Simulation summary

* tetragonal Zr2Pd2GaBi in I-42d, no. 122: r2SCAN unit cell volume (24 atoms) 505.7 Å³
* tetragonal ordered In0.8Ga0.2P0.2As0.8 in I4mm, no. 107: PBE unit-cell volume 450.8 Å³, number of atoms in the cell 20, volume per atom 22.54 Å³
* Pb2Ac2O7 in Fd-3m: r2SCAN volume of the unit cell 1412 Å³, number of atoms in the cell 88, volume per atom 16.05 Å³
* orthorhombic Mn5Ru in Amm2, no. 38: SevenNet-0 (machine-learned potential) volume of the conventional unit cell (12 atoms) 135.2 Å³
* tetragonal AlTaO4 (aluminum orthotantalate) in P-4m2, no. 115: MACE-MPA-0 (machine-learned potential) cell volume V (Z = 1) 61.09 Å³
* HfZr5In6 in Immm: PBEsol unit cell volume (24 atoms) 508.1 Å³
* tetragonal RaSrSmCu3O6 in P4mm, no. 99: r2SCAN conventional cell volume 177.7 Å³, number of atoms in the cell 12
* tetragonal V2CuSi in P4/mmm, no. 123: r2SCAN unit-cell volume (4 atoms) 49.66 Å³
* monoclinic argentic oxide: WC (remark: doubtful) unit cell volume (Z = 4) 103.6 Å³
* CsCl-type HfRu: PET-OMAD-S (machine-learned potential) unit-cell volume 32.97 Å³, number of formula units Z 1, volume per atom 16.49 Å³
* rhombohedral RuB2 (ruthenium diboride) in R-3m, no. 166: r2SCAN unit cell volume (hexagonal axes, Z = 3) 80.01 Å³
* cubic Sc6SiGeC2 in Fm-3m, no. 225: LDA unit cell volume 657.3 Å³, number of formula units Z 4